{"formula": "Ba2MgGa2P4", "sg": "C2/m", "xc": "r2SCAN+SOC", "remark": "The undoped crystal's own electrons and holes change the coefficient by 10 μV/K or more up to 10¹⁹ per cm³ at 600 K and up to 10²⁰ at 900 K, and the second set's often at heavier doping and lower temperature too. Those values, of which some even have their sign reversed, hang on the gap, and on giving electrons and holes the same relaxation time. r2SCAN usually makes a gap too narrow. HSE06 gives these bands a gap of 0.91 eV", "σ/τ in the direction of maximum conductivity at zero doping and T = 300 K [×10¹⁸ per Ω m s]": 0.00020, "σ/τ in the direction of maximum conductivity at zero doping and T = 600 K [×10¹⁸ per Ω m s]": 0.12, "σ/τ in the direction of maximum conductivity at zero doping and T = 900 K [×10¹⁸ per Ω m s]": 1.3, "σ2/τ (undoped, 300 K) [×10¹⁸ per Ω m s]": 0.00018, "σ2/τ (undoped, 600 K) [×10¹⁸ per Ω m s]": 0.11, "σ2/τ (undoped, 900 K) [×10¹⁸ per Ω m s]": 1.0}
{"formula": "InSSb", "sg": "Cm, No. 8", "xc": "r2SCAN+SOC", "remark": "The undoped crystal's own electrons and holes change the coefficient by 10 μV/K or more up to 10¹⁸ per cm³ at 900 K, and the second set's often at heavier doping and lower temperature too. Those values hang on the gap, and on giving electrons and holes the same relaxation time. r2SCAN usually makes a gap too narrow. HSE06 gives these bands a gap of 1.22 eV", "σ/τ in the direction of maximum conductivity at zero doping and T = 600 K [×10¹⁸ per Ω m s]": 0.00081, "σ/τ in the direction of maximum conductivity at zero doping and T = 900 K [×10¹⁸ per Ω m s]": 0.030, "σ2/τ (undoped, 600 K) [×10¹⁸ per Ω m s]": 0.00075, "σ2/τ (undoped, 900 K) [×10¹⁸ per Ω m s]": 0.028, "undoped electrical conductivity normalised by relaxation time τ (third principal axis, 600 K) [×10¹⁸ per Ω m s]": 0.00046, "undoped electrical conductivity normalised by relaxation time τ (third principal axis, 900 K) [×10¹⁸ per Ω m s]": 0.018}
{"formula": "HfN4Zr2", "sg": "Cmcm, No. 63", "xc": "HSE06+SOC", "intrinsic σ/τ at 600 K [×10¹⁸ per Ω m s]": 0.0058, "intrinsic σ/τ at 900 K [×10¹⁸ per Ω m s]": 0.11}
{"formula": "GeIn2Te", "sg": "I-42d, No. 122", "xc": "HSE06+SOC", "intrinsic σ/τ at 300 K [×10¹⁸ per Ω m s]": 0.00064, "intrinsic σ/τ at 600 K [×10¹⁸ per Ω m s]": 0.067, "intrinsic σ/τ at 900 K [×10¹⁸ per Ω m s]": 0.38}
{"formula": "Ca2MgBi2", "sg": "Cmc21", "xc": "HSE06+SOC", "intrinsic σ/τ at 300 K [×10¹⁸ per Ω m s]": 0.019, "intrinsic σ/τ at 600 K [×10¹⁸ per Ω m s]": 0.35, "intrinsic σ/τ at 900 K [×10¹⁸ per Ω m s]": 1.2}
{"formula": "NiP (nickel monophosphide)", "sg": "Pbca, No. 61", "xc": "HSE06+SOC", "intrinsic electrical conductivity in the a direction divided by the relaxation time at 300 K [×10¹⁸ per Ω m s]": 150, "intrinsic electrical conductivity in the a direction divided by the relaxation time at 600 K [×10¹⁸ per Ω m s]": 150, "intrinsic electrical conductivity in the a direction divided by the relaxation time at 900 K [×10¹⁸ per Ω m s]": 150, "ratio of b-axis electrical conductivity to relaxation time at 300 K without doping [×10¹⁸ per Ω m s]": 180, "ratio of b-axis electrical conductivity to relaxation time at 600 K without doping [×10¹⁸ per Ω m s]": 190, "ratio of b-axis electrical conductivity to relaxation time at 900 K without doping [×10¹⁸ per Ω m s]": 200}
{"formula": "Ga2SbP", "sg": "P-4m2", "xc": "r2SCAN+SOC", "remark": "The undoped crystal's own electrons and holes change the coefficient by 10 μV/K or more up to 10¹⁸ per cm³ at 600 K and up to 10¹⁹ at 900 K, and the second set's often at heavier doping and lower temperature too. Those values, of which some even have their sign reversed, hang on the gap, and on giving electrons and holes the same relaxation time. r2SCAN usually makes a gap too narrow. HSE06 gives these bands a gap of 0.68 eV", "intrinsic electrical conductivity in the a direction divided by the relaxation time at 300 K [×10¹⁸ per Ω m s]": 0.00052, "intrinsic electrical conductivity in the a direction divided by the relaxation time at 600 K [×10¹⁸ per Ω m s]": 0.064, "intrinsic electrical conductivity in the a direction divided by the relaxation time at 900 K [×10¹⁸ per Ω m s]": 0.47, "undoped electrical conductivity over relaxation time along the c axis at 300 K [×10¹⁸ per Ω m s]": 0.00036, "undoped electrical conductivity over relaxation time along the c axis at 600 K [×10¹⁸ per Ω m s]": 0.048, "undoped electrical conductivity over relaxation time along the c axis at 900 K [×10¹⁸ per Ω m s]": 0.35}
{"formula": "SrIr2B2", "sg": "Fddd", "xc": "HSE06+SOC", "intrinsic σ/τ at 300 K [×10¹⁸ per Ω m s]": 91, "intrinsic σ/τ at 600 K [×10¹⁸ per Ω m s]": 93, "intrinsic σ/τ at 900 K [×10¹⁸ per Ω m s]": 98}
{"formula": "As3Sr2Zn2", "sg": "C2/m, No. 12", "xc": "HSE06+SOC", "intrinsic σ/τ at 600 K [×10¹⁸ per Ω m s]": 0.013, "intrinsic σ/τ at 900 K [×10¹⁸ per Ω m s]": 0.17}
{"formula": "chalcopyrite ZnGeSb2", "sg": "I-42d", "xc": "r2SCAN+SOC", "remark": "The undoped crystal's own electrons and holes change the coefficient by 10 μV/K or more up to 10¹⁸ per cm³ at 300 K, up to 10¹⁹ at 600 K and up to 10²⁰ at 900 K, and the second set's often at heavier doping and lower temperature too. Those values, of which some even have their sign reversed, hang on the gap, and on giving electrons and holes the same relaxation time. r2SCAN usually makes a gap too narrow. HSE06 gives these bands a gap of 0.47 eV", "intrinsic electrical conductivity in the a direction divided by the relaxation time at 300 K [×10¹⁸ per Ω m s]": 0.14, "intrinsic electrical conductivity in the a direction divided by the relaxation time at 600 K [×10¹⁸ per Ω m s]": 1.2, "intrinsic electrical conductivity in the a direction divided by the relaxation time at 900 K [×10¹⁸ per Ω m s]": 3.6, "undoped electrical conductivity over relaxation time along the c axis at 300 K [×10¹⁸ per Ω m s]": 0.15, "undoped electrical conductivity over relaxation time along the c axis at 600 K [×10¹⁸ per Ω m s]": 1.2, "undoped electrical conductivity over relaxation time along the c axis at 900 K [×10¹⁸ per Ω m s]": 3.6}
{"formula": "PtSe", "sg": "P4_2/mmc, No. 131", "xc": "HSE06+SOC", "intrinsic electrical conductivity in the a direction divided by the relaxation time at 600 K [×10¹⁸ per Ω m s]": 0.00018, "intrinsic electrical conductivity in the a direction divided by the relaxation time at 900 K [×10¹⁸ per Ω m s]": 0.012, "undoped electrical conductivity over relaxation time along the c axis at 600 K [×10¹⁸ per Ω m s]": 0.00042, "undoped electrical conductivity over relaxation time along the c axis at 900 K [×10¹⁸ per Ω m s]": 0.025}
{"formula": "As4In2SnZn", "sg": "I-42m, No. 121", "xc": "r2SCAN+SOC", "remark": "The undoped crystal's own electrons and holes change the coefficient by 10 μV/K or more up to 10¹⁸ per cm³ at 300 K, up to 10¹⁹ at 600 K and up to 10¹⁹ at 900 K, and the second set's often at heavier doping and lower temperature too. Those values, of which some even have their sign reversed, hang on the gap, and on giving electrons and holes the same relaxation time. r2SCAN usually makes a gap too narrow. HSE06 gives these bands a gap of 0.49 eV", "intrinsic σ/τ at 300 K [×10¹⁸ per Ω m s]": 0.063, "intrinsic σ/τ at 600 K [×10¹⁸ per Ω m s]": 0.48, "intrinsic σ/τ at 900 K [×10¹⁸ per Ω m s]": 1.2}